{"compound": "S2I2O11", "space_group": "P2_1/c, no. 14", "system": "Cl_O center, position 4e, fractional coordinates 0.08, 0.67, 0.68, with the crystal's decomposition phases as atomic reservoirs", "method": "r2SCAN+rVV10 with HSE06 band edges", "ΔEf(q = +1) with the Fermi energy at the VBM [eV]": -0.54, "ΔEf(q = 0) with the Fermi energy at the VBM [eV]": 2.44, "ΔEf(q = -1) with the Fermi energy at the VBM [eV]": 5.72}
{"compound": "Y3Au3Bi4", "space_group": "I-43d, no. 220", "system": "Mg_Y center, under the most favorable growth conditions for the defect", "method": "r2SCAN+rVV10 with HSE06 band edges", "ΔEf(q = 0) with the Fermi energy at the VBM [eV]": 1.32, "ΔEf(q = -1) with the Fermi energy at the VBM [eV]": 1.32}
{"compound": "TlTaS3", "space_group": "Pnma, no. 62", "system": "N_S center, 4c position, (x, y, z) = (0.48, 0.25, 0.1), growth chemical potentials minimizing the defect's E_form", "method": "r2SCAN with HSE06 band edges", "remark": "further charges may be stable", "ΔEf(q = +1) with the Fermi energy at the VBM [eV]": 2.51, "ΔEf(q = 0) with the Fermi energy at the VBM [eV]": 2.19, "ΔEf(q = -1) with the Fermi energy at the VBM [eV]": 2.25}
{"compound": "triclinic CaSi2O5", "system": "V_Ca center, most favourable growth environment for this defect, position 2i, (x, y, z) = (0.32, 0.96, 0.32)", "method": "r2SCAN with HSE06 band edges", "ΔEf(q = +2) with the Fermi energy at the VBM [eV]": 4.34, "ΔEf(q = 0) with the Fermi energy at the VBM [eV]": 4.85, "ΔEf(q = -1) with the Fermi energy at the VBM [eV]": 5.49, "ΔEf(q = -2) with the Fermi energy at the VBM [eV]": 7.19}
{"compound": "HgBeSe2", "space_group": "I-42d, no. 122", "system": "Li_Be center, under the most favorable growth conditions for the defect", "method": "r2SCAN with HSE06 band edges", "remark": "further charges may be stable", "ΔEf(q = +3) with the Fermi energy at the VBM [eV]": 1.94, "ΔEf(q = +2) with the Fermi energy at the VBM [eV]": 1.31, "ΔEf(q = +1) with the Fermi energy at the VBM [eV]": 0.95, "ΔEf(q = -1) with the Fermi energy at the VBM [eV]": 1.11}
{"compound": "CaBi2O4", "space_group": "C2/m, no. 12", "system": "Ca_Bi center, under the most favorable growth conditions for the defect", "method": "r2SCAN with HSE06 band edges", "ΔEf(q = -1) with the Fermi energy at the VBM [eV]": 2.30}
{"compound": "AgCdInS3", "space_group": "Cm, no. 8", "system": "V_S center, 2a site at x = 0.5, y = 0, z = 0.25, growth conditions giving the lowest defect formation energy", "method": "r2SCAN+rVV10 with HSE06 band edges", "ΔEf(q = +2) with the Fermi energy at the VBM [eV]": 1.33, "ΔEf(q = 0) with the Fermi energy at the VBM [eV]": 1.45, "ΔEf(q = -1) with the Fermi energy at the VBM [eV]": 3.00}
{"compound": "CaCdSn2Se4", "space_group": "P2/m, no. 10", "system": "Li_Cd center, under the most favorable growth conditions for the defect", "method": "r2SCAN+rVV10 with HSE06 band edges", "remark": "Its formation energy is below zero at every Fermi level, so either the crystal takes up this defect in bulk, or a competing phase that would limit it isn't listed", "ΔEf(q = 0) with the Fermi energy at the VBM [eV]": -0.17, "ΔEf(q = -1) with the Fermi energy at the VBM [eV]": -0.17}
{"compound": "Zn2Ge2AsP3", "space_group": "C2", "system": "Li on Zn's site, in the growth that favours it most", "method": "r2SCAN with HSE06 band edges", "ΔEf(q = 0) with the Fermi energy at the VBM [eV]": 1.19, "ΔEf(q = -1) with the Fermi energy at the VBM [eV]": 1.22}
{"compound": "Bi2TeS2", "space_group": "R3m, no. 160", "system": "N_S center, 3a site at x = 0, y = 0, z = 0.83, growth conditions giving the lowest defect formation energy", "method": "r2SCAN+rVV10 with HSE06 band edges", "ΔEf(q = +3) with the Fermi energy at the VBM [eV]": 2.44, "ΔEf(q = +2) with the Fermi energy at the VBM [eV]": 2.92, "ΔEf(q = +1) with the Fermi energy at the VBM [eV]": 3.41, "ΔEf(q = -1) with the Fermi energy at the VBM [eV]": 3.57}
{"compound": "ordered Mg0.4Cd0.6Se", "space_group": "I-4m2, no. 119", "system": "V_Cd center, 4e site at (0, 0, 0.2), most favorable growth conditions for the defect", "method": "r2SCAN+rVV10 with HSE06 band edges", "ΔEf(q = +4) with the Fermi energy at the VBM [eV]": 2.01, "ΔEf(q = +3) with the Fermi energy at the VBM [eV]": 1.41, "ΔEf(q = +2) with the Fermi energy at the VBM [eV]": 1.24, "ΔEf(q = 0) with the Fermi energy at the VBM [eV]": 2.56, "ΔEf(q = -1) with the Fermi energy at the VBM [eV]": 3.00, "ΔEf(q = -2) with the Fermi energy at the VBM [eV]": 4.29}
{"compound": "Ba3Ir(CN)3", "space_group": "P63/m", "system": "P on N's site, in the growth that favours it most", "method": "r2SCAN with HSE06 band edges", "ΔEf(q = 0) with the Fermi energy at the VBM [eV]": 1.84, "ΔEf(q = -1) with the Fermi energy at the VBM [eV]": 3.02, "ΔEf(q = -2) with the Fermi energy at the VBM [eV]": 4.82}
{"compound": "KBePO4", "space_group": "Pna2_1, no. 33", "system": "H_i center, under the most favorable growth conditions for the defect", "method": "r2SCAN with HSE06 band edges", "ΔEf(q = +1) with the Fermi energy at the VBM [eV]": -1.37, "ΔEf(q = 0) with the Fermi energy at the VBM [eV]": 3.11, "ΔEf(q = -1) with the Fermi energy at the VBM [eV]": 6.89}
{"compound": "ordered Mg0.5Cd0.5Te", "space_group": "Pmc2_1, no. 26", "system": "Cd_Te center, 2a site at x = 0, y = 0.16, z = 0.63, growth conditions giving the lowest defect formation energy", "method": "r2SCAN+rVV10 with HSE06 band edges", "ΔEf(q = +2) with the Fermi energy at the VBM [eV]": 0.32, "ΔEf(q = +1) with the Fermi energy at the VBM [eV]": 1.44, "ΔEf(q = 0) with the Fermi energy at the VBM [eV]": 2.71, "ΔEf(q = -1) with the Fermi energy at the VBM [eV]": 4.71, "ΔEf(q = -2) with the Fermi energy at the VBM [eV]": 7.22, "ΔEf(q = -3) with the Fermi energy at the VBM [eV]": 10.31}
{"compound": "ordered Mg0.5Hg0.5SnP2", "space_group": "I-4, no. 82", "system": "V_P center, under the most favorable growth conditions for the defect", "method": "r2SCAN+rVV10 with HSE06 band edges", "remark": "further charges may be stable", "ΔEf(q = 0) with the Fermi energy at the VBM [eV]": 1.48, "ΔEf(q = -1) with the Fermi energy at the VBM [eV]": 2.33}
{"compound": "Ca2(Se2O5)(SeO3)", "space_group": "P-1, no. 2", "system": "F_O center, most favourable growth environment for this defect, position 2i, (x, y, z) = (0.25, 0.07, 0.96)", "method": "r2SCAN with HSE06 band edges", "ΔEf(q = +1) with the Fermi energy at the VBM [eV]": -1.05, "ΔEf(q = 0) with the Fermi energy at the VBM [eV]": 1.52, "ΔEf(q = -1) with the Fermi energy at the VBM [eV]": 4.36}